DFT results

Formula; Space group; Functional; Result
Hg2PuO5; C2/c; DFT (r2SCAN); net moment 0.25 μB/atom
La4AsTeSe2; P2/m, monoclinic; r2SCAN+rVV10; computed band gap 0.00 eV